Compound, Symmetry, Case, Functional, Remark, Formation energy [eV per atom], experiment
trigonal ScZr₃Sb₂Te₂, "P-3m1, No. 164", treated as non-magnetic, r2SCAN+rVV10, -, -0.96, -
rhombohedral La₂Rh intermetallic, "R-3m, No. 166", -, LDA, doubtful: it includes the strain energy of another functional's geometry, -0.45, -
tetragonal barium magnesium palladium arsenide Ba₂MgPd₄As₃, "P-4m2, No. 115", -, r²SCAN, -, -0.82, -
CaV₀.₂₅Zr₀.₇₅O₃, "Pnma, No. 62", disordered solid solution, r2SCAN+U, -, -3.48, -
Zr6Fe0.75Pt0.25Sb2, P-62m, random alloy, r²SCAN, -, -0.61, -
rhombohedral tantalum lead carbide Ta₅Pb₂C₃, "R-3m, No. 166", -, PET-OMAD-S (machine-learned potential), -, -0.35, -
Ta2W, I4/mmm, -, r²SCAN, -, -0.08, -
rhombohedral silver cyanide, "R3m, No. 160", -, r2SCAN+rVV10, -, 0.49, "formation enthalpy = 146.2 kJ/mol, or 0.50505 eV/atom (298.16 K)"